Mg2ZnAl2 (C2/c, No. 15) | DFT (r2SCAN) | plasma frequency 5.40 eV | rms Fermi velocity 8.42 ×10⁵ m/s | resistivity times mean free path 15.3 ×10⁻¹⁶ Ω m² | lowest plasma frequency 4.54 eV | highest plasma frequency 6.21 eV | resistivity times mean free path along best axis 12.1 ×10⁻¹⁶ Ω m²
ZrCuAgZn (F-43m) | DFT (r2SCAN) | plasma frequency 4.13 eV | rms Fermi velocity 5.35 ×10⁵ m/s | resistivity times mean free path 16.3 ×10⁻¹⁶ Ω m²
Fe8Ge2B3 (Pmmn, No. 59) | DFT (r2SCAN) | plasma frequency 2.65 eV | rms Fermi velocity 2.49 ×10⁵ m/s | resistivity times mean free path 21.4 ×10⁻¹⁶ Ω m² | lowest plasma frequency 2.55 eV | highest plasma frequency 2.84 eV | resistivity times mean free path along best axis 15.6 ×10⁻¹⁶ Ω m²
Ag7NiF12 (R-3, No. 148) | r2SCAN+U | plasma frequency 0.76 eV | rms Fermi velocity 1.19 ×10⁵ m/s | resistivity times mean free path 108 ×10⁻¹⁶ Ω m² | lowest plasma frequency 0.73 eV | highest plasma frequency 0.78 eV | resistivity times mean free path along best axis 106 ×10⁻¹⁶ Ω m²
La2Rh4SnGe3 (P-4m2, No. 115) | DFT (r2SCAN) | plasma frequency 4.02 eV | rms Fermi velocity 4.62 ×10⁵ m/s | resistivity times mean free path 14.8 ×10⁻¹⁶ Ω m² | lowest plasma frequency 2.62 eV | highest plasma frequency 4.57 eV | resistivity times mean free path along best axis 11.5 ×10⁻¹⁶ Ω m²
PdCu3Al2 (C2/m, No. 12) | DFT (r2SCAN) | plasma frequency 6.53 eV | rms Fermi velocity 8.37 ×10⁵ m/s | resistivity times mean free path 10.0 ×10⁻¹⁶ Ω m² | lowest plasma frequency 5.73 eV | highest plasma frequency 7.13 eV | resistivity times mean free path along best axis 8.80 ×10⁻¹⁶ Ω m²
SmCuSn (P6_3mc, No. 186) | DFT (r2SCAN) | plasma frequency 1.82 eV | rms Fermi velocity 4.75 ×10⁵ m/s | resistivity times mean free path 82.2 ×10⁻¹⁶ Ω m² | lowest plasma frequency 1.18 eV | highest plasma frequency 2.07 eV | resistivity times mean free path along best axis 66.9 ×10⁻¹⁶ Ω m²
KHgMnBr6 (P-31c, No. 163) | r2SCAN+U+rVV10 | plasma frequency 0.51 eV | rms Fermi velocity 0.71 ×10⁵ m/s | resistivity times mean free path 150 ×10⁻¹⁶ Ω m² | lowest plasma frequency 0.13 eV | highest plasma frequency 0.61 eV | resistivity times mean free path along best axis 104 ×10⁻¹⁶ Ω m²
Hf3ZrC2Sb2 (P3m1, No. 156) | DFT (r2SCAN) | plasma frequency 5.00 eV | rms Fermi velocity 6.17 ×10⁵ m/s | resistivity times mean free path 12.6 ×10⁻¹⁶ Ω m² | lowest plasma frequency 3.81 eV | highest plasma frequency 5.49 eV | resistivity times mean free path along best axis 10.5 ×10⁻¹⁶ Ω m²
LaYAuSi3 (Fmmm, No. 69) | DFT (r2SCAN) | plasma frequency 2.79 eV | rms Fermi velocity 4.30 ×10⁵ m/s | resistivity times mean free path 29.1 ×10⁻¹⁶ Ω m² | lowest plasma frequency 2.47 eV | highest plasma frequency 3.03 eV | resistivity times mean free path along best axis 24.3 ×10⁻¹⁶ Ω m²
VMo2NiP4 (P-3m1, No. 164) | DFT (r2SCAN) | plasma frequency 2.31 eV | rms Fermi velocity 2.90 ×10⁵ m/s | resistivity times mean free path 28.6 ×10⁻¹⁶ Ω m² | lowest plasma frequency 1.54 eV | highest plasma frequency 2.61 eV | resistivity times mean free path along best axis 22.3 ×10⁻¹⁶ Ω m²
NiGaSb (F-43m, No. 216) | DFT (r2SCAN) | plasma frequency 5.96 eV | rms Fermi velocity 8.45 ×10⁵ m/s | resistivity times mean free path 12.2 ×10⁻¹⁶ Ω m²